DFT results

r2SCAN+rVV10 predicts that Cu3TaTeSe2S (Cm) has a volume of the conventional unit cell of 360.2 Å³ and a number of formula units Z of 2.
DFT-PBEsol predicts that tetragonal Cs5AuI4 (I4/mmm, No. 139) has a volume of the conventional unit cell (Z = 2) of 1080 Å³ and a volume per atom of 53.99 Å³.
PET-OMAD-S (machine-learned potential) gives alpha-MoB2 (P6/mmm) a unit cell volume of 25.89 Å³ and a number of atoms in the cell of 3.
DFT-r2SCAN gives tetragonal BeCO3 (beryllium carbonate) (P4122, No. 91) a cell volume (20 atoms) of 202.2 Å³.
PET-MAD-S 1.6 (machine-learned potential) gives MgYPt2 (P4/mmm) (remark: doubtful: it relaxed to a cell whose proportions differ from the given one's by over 8%) a volume of the conventional unit cell (Z = 1) of 74.49 Å³.
DFT-r2SCAN gives Ta2Ti3Si4 (P21/c) a volume of the unit cell (Z = 2) of 269.1 Å³.
DFT-r2SCAN predicts that monoclinic MnPd8Cu2 (C2/m, No. 12) has a unit cell volume (22 atoms) of 315.3 Å³ and a volume per atom of 14.33 Å³.
MACE-MPA-0 (machine-learned potential) predicts that orthorhombic Ag3PS4 (silver orthothiophosphate) (Pmn21, No. 31) has a unit cell volume of 355.5 Å³, a number of atoms in the cell of 16 and a volume per atom of 22.22 Å³.
r2SCAN+rVV10 predicts that orthorhombic BiF3 (bismuth(III) fluoride) (Cmcm, No. 63) has a conventional cell volume (Z = 4) of 205.9 Å³.
rev-vdW-DF2 gives rhombohedral MoS2 (moly disulfide) (R-3m, No. 166) a conventional cell volume (hexagonal axes) of 157.2 Å³, a number of atoms in the cell of 9 and a volume per atom of 17.47 Å³.
MACE-MPA-0 (machine-learned potential) gives cubic ZnTe (zinc telluride) (F-43m, No. 216) a unit cell volume (8 atoms) of 238.9 Å³ and a volume per atom of 29.86 Å³.
r2SCAN+U gives orthorhombic Mg2NiO3 (Immm, No. 71) a volume of the unit cell of 110.6 Å³, a number of formula units Z of 2 and a volume per atom of 9.220 Å³.
DFT-PBEsol gives tetragonal AuInTe2 (I-42m, No. 121) a unit cell volume (16 atoms) of 528.2 Å³.
DFT-r2SCAN gives orthorhombic Sc5As4Te (Immm, No. 71) a volume of the conventional unit cell of 429.4 Å³, a number of atoms in the cell of 20 and a volume per atom of 21.47 Å³.
r2SCAN+SOC gives TaMo5 (Cmmm) a unit cell volume of 191.8 Å³, a number of formula units Z of 2 and a volume per atom of 15.98 Å³.
AM05 gives LiAl5S8 (F-43m) a unit cell volume (56 atoms) of 1009 Å³.
MS1 gives orthorhombic CaLaIrZn (Amm2, No. 38) a unit cell volume (Z = 2) of 196.9 Å³.
optB88-vdW gives zinc-blende tantalum(III) nitride (F-43m, No. 216) a cell volume V (8 atoms) of 106.6 Å³.
r2SCAN+rVV10 predicts that LaPdSbO6 (P312) has a volume of the conventional unit cell (Z = 1) of 122.9 Å³.
r2SCAN+U gives orthorhombic MgCrW2O8 (Cmmm, No. 65) a unit cell volume of 259.0 Å³, a number of atoms in the cell of 24 and a volume per atom of 10.79 Å³.
MACE-MPA-0 (machine-learned potential) gives NiAlGe (F-43m) a cell volume V (12 atoms) of 181.7 Å³.
r2SCAN+rVV10 gives cubic perovskite RbVF3 a volume of the unit cell (Z = 1) of 71.80 Å³ and a volume per atom of 14.36 Å³.
DFT (LDA) predicts that trigonal TiWN (P3m1, No. 156) has a volume of the conventional unit cell (3 atoms) of 35.22 Å³.
PET-OMAD-S (machine-learned potential) gives trigonal Zn6P3I2Br (P31m, No. 157) a volume of the unit cell of 294.6 Å³ and a number of atoms in the cell of 12.
r2SCAN+D3 predicts that defect chalcopyrite HgIn2Te4 (I-4, No. 82) has a unit cell volume of 494.1 Å³ and a number of atoms in the cell of 14.
DFT-HSE06 predicts that Ba2RuH6 (Fm-3m) has a volume of the unit cell of 514.1 Å³ and a number of atoms in the cell of 36.
LC-ωPBE predicts that monoclinic CsRbCu4V2S8 (Pm, No. 6) has a unit cell volume of 377.3 Å³, a number of formula units Z of 1 and a volume per atom of 23.58 Å³.
DFT-PBEsol gives hexagonal Y3AgAl3Ge2 (P-62m, No. 189) a volume of the unit cell of 178.8 Å³, a number of atoms in the cell of 9 and a volume per atom of 19.86 Å³.
GFN1-xTB (tight binding) predicts that monoclinic AlGa4P4Sb (Cm, No. 8) has a conventional cell volume of 464.9 Å³ and a number of atoms in the cell of 20.
DFT-r2SCAN gives tetragonal Pt2AuIn2 (P4/mbm, No. 127) a cell volume V (10 atoms) of 185.5 Å³.
PBE+rVV10L gives cubic Ag (metallic silver) (Im-3m, No. 229) a unit-cell volume of 35.13 Å³, a number of atoms in the cell of 2 and a volume per atom of 17.56 Å³.
DFT-r2SCAN gives monoclinic LiGd2RuO6 (P21/c, No. 14) a unit cell volume of 230.4 Å³ and a number of atoms in the cell of 20.